First-principles data

Formula	Space group	Case	Method	Remark	Result
CaSeO4·2H2O	C2/c	holes	HSE06 + SOC	The holes are so heavy that they may hop rather than move in bands, which the calculation assumes	absolute Seebeck coefficient S(T = 900 K) at doping level N = 1e+18 cm⁻³ 914 uV/K; absolute Seebeck coefficient S(T = 900 K) at doping level N = 1e+19 cm⁻³ 716 uV/K; absolute Seebeck coefficient S(T = 900 K) at doping level N = 1e+20 cm⁻³ 518 uV/K; absolute Seebeck coefficient S(T = 900 K) at doping level N = 1e+21 cm⁻³ 320 uV/K
smirnite (Bi2O2(TeO3))	-	holes	HSE06 + SOC	-	absolute Seebeck coefficient S(T = 900 K) at doping level N = 1e+18 cm⁻³ 688 uV/K; absolute Seebeck coefficient S(T = 900 K) at doping level N = 1e+19 cm⁻³ 490 uV/K; absolute Seebeck coefficient S(T = 900 K) at doping level N = 1e+20 cm⁻³ 293 uV/K; absolute Seebeck coefficient S(T = 900 K) at doping level N = 1e+21 cm⁻³ 109 uV/K
PdPtBi6	C2/m	-	r²SCAN+rVV10	-	6p orbital population per Bi atom (occupied states) 3.1; band center ε_6p − E_F of occupied Bi states -2.99 eV
FeAsS	P21/c	Br on S's site	r²SCAN with HSE06 band edges	-	no. of unpaired e⁻ (charge +1) 0.00; no. of unpaired e⁻ (charge 0) 1; no. of unpaired e⁻ (charge -1) 0.00
Mg1 O7 V3	Pnma	-	r²SCAN+U shifted to the HSE06 gap	-	direct absorption onset at α = 1 μm⁻¹ 3.84 eV; calculated absorption onset relative to the band gap 0.00 eV; direct absorption onset at α = 10 μm⁻¹ 4.42 eV; α at 589 nm (direct transitions only) 0.00 per μm; ideal solar cell efficiency for a 0.5 μm thick absorber with direct absorption only 0.2 %
As1 Sc2 Te1	P63/mmc	-	HSE06	-	calculated band gap 0.00 eV
Dy2VAsO8	I-4m2	1 + 1 superlattice	HSE06	-	maximum spin magnetic moment on a single atom 4.943 μB
B20 PtAl	P213	-	PBEsol + SOC	-	resistivity temperature coefficient α at room temperature 0.37 % per K; ρ(77 K) 5.3 μΩ·cm; 8 nm wire resistivity at room temperature along the best of three axes 79 μΩ·cm; current-weighted average electron MFP ⟨ℓ⟩ at room temperature 15 nm; Drude scattering time τ at room temperature 25 fs; Wiedemann–Franz electronic thermal conductivity at room temperature 24 W/m·K
In0.125Al0.125Ga0.75Sb/AlSb on GaSb(001)	-	-	HSE06 + SOC	-	ΔE_c (AlSb relative to In0.125Al0.125Ga0.75Sb) 0.390 eV; ΔE_v (In0.125Al0.125Ga0.75Sb relative to AlSb) 0.432 eV; calculated band gap E_g of In0.125Al0.125Ga0.75Sb 0.634 eV; calculated band gap E_g of AlSb 1.456 eV
magnesium disulfate	P-1	H interstitial	HSE06	-	E(-1/+1) - E_VBM 3.40 eV; E_CBM - E(-1/+1) 4.47 eV
Ga5 La2 Pt4	Fmmm	-	r2SCAN	-	average QTAIM charge of La 1.63 e; average QTAIM charge of Pt -1.19 e; average QTAIM charge of Ga 0.30 e
Y2RuPt3Ga4	P-4m2	-	r2SCAN	-	bare intraband plasma frequency ħω_p 4.39 eV; minimum unscreened ħω_p over polarizations 3.41 eV; lowest plasmon energy 14.43 eV; localised surface plasmon Q factor (−ε_1/ε_2) for 633 nm light 0.12; solar absorptance of an opaque sample 40 %; visible transmittance T_vis at a film thickness of 10 nm 26 %
Ag1 Ba2 I2 S2	I4/mmm	-	r²SCAN+rVV10	-	interband contribution to ε_2 at 3 eV 0.20; interband contribution to ε_2 at 5 eV 5.1
Ag1 F11 Na1 Zr2	P-1	-	r²SCAN and HSE06	-	ε_s 7.9
cobalt(II) pyroarsenate	P-1	-	r²SCAN+U	-	VB1–VB2 splitting in the spin channel of the VBM 0.04 eV
Ba1 Si1 Zn2	R-3m	-	MACE-MPA-0 (machine-learned potential)	without LO-TO splitting	ω_max(Γ) 225 cm⁻¹
Tl2SeCl2F4	I4/mmm	-	r²SCAN shifted to the HSE06 gap	-	direct absorption onset at α = 1 μm⁻¹ 3.61 eV; calculated absorption onset relative to the band gap 0.08 eV; direct absorption onset at α = 10 μm⁻¹ 3.61 eV; α at 589 nm (direct transitions only) 0.00 per μm; ideal solar cell efficiency for a 0.5 μm thick absorber with direct absorption only 0.8 %
Ag1 Br4 Na1 Pb1	Imma	-	r²SCAN+rVV10 shifted to the HSE06 gap	-	refractive index for 589 nm light polarised parallel to the a-axis 2.07; real part of the refractive index for E ∥ b at 589 nm 2.10; index of refraction for c-polarized light (589 nm) 2.09
Al1 Ga3 Ir4 Y2	P-4m2	-	r2SCAN	-	average imaginary part of the interband relative permittivity (800–2500 nm) 29
Mn3ScO6	Ibca	-	HSE06	-	calculated band gap 2.60 eV
LiAgHgI4	I-4	-	r²SCAN+rVV10	-	highest-frequency I NQR line 167 MHz
Al1 Ba1 Mg1 Zn2	I-4m2	-	r2SCAN	-	shear modulus μ 26.4 GPa; modulus of elasticity in tension 66.1 GPa; Poisson's ratio (μ) 0.25; mass density 4.45 g/cm^3; modulus of hydrostatic compression 44.0 GPa; elastic anisotropy (universal index) 0.61
Al3 Pd1 Sc2	P63/mmc	-	r2SCAN	-	mean-field transition temperature T_MF 254 K; Curie–Weiss temperature 254 K; spin-wave bandwidth 463 meV
Ba4PtO6	R-3c	-	r2SCAN	-	clamped-ion dielectric permittivity ε(∞) 4.55; phonon contribution to the static permittivity 13.2; refractive index 2.13; birefringence 0.052; sub-gap reflectivity R 0.131; electronic polarizability 24.9 Å³ per formula unit
Sr2B2O5(100) contacted by Ag3Sn(100)	-	-	r²SCAN+rVV10 with HSE06 band edges	this method failed a lab check: a barrier's change between two metals on one substrate	n-SBH 2.78 eV; p-SBH 3.39 eV
B6 Co20 W3	Fm-3m	-	r2SCAN	-	principal component of the electric field gradient at the boron site 0.36 ×10²¹ V/m²; electric field gradient asymmetry η at the boron nucleus 0.00; B quadrupolar coupling constant C_Q (absolute value) 0.352 MHz; highest-frequency B NQR line 0.176 MHz
Br5 Cl1 Cs2 Re1	I4mm	-	r²SCAN+rVV10	-	average QTAIM charge of Cs 0.85 e; average QTAIM charge of Re 1.54 e; average QTAIM charge of Br -0.53 e; average QTAIM charge of Cl -0.60 e
Bi2 Hf6 Pt1	P-62m	-	r2SCAN	-	ρλ figure of merit along the worst transport axis 90.1 ×10⁻¹⁶ Ω m²
Ca5Ge3O11	P-1	O vacancy, site 2i at 0.29 0.99 0.1	HSE06	further charges may be stable	E(0/+2) - E_VBM 3.02 eV; E_CBM - E(0/+2) 2.17 eV
C6H16N6O6	P21/c	-	r²SCAN+rVV10	-	E_hull 105 meV per atom; cohesive energy per atom 4.38 eV atom⁻¹; mass density 1.59 g/cm^3
In1 S1 Se1 Y1	P-6m2	-	r2SCAN	signs depend on the cell's orientation	SHG coefficient d22 10.1 pm/V
Ir1 Rh5 S8	F-43m	-	r2SCAN	-	distance between the nearest iridium and sulfur atoms 2.25 Å; distance between the nearest rhodium and sulfur atoms 2.26 Å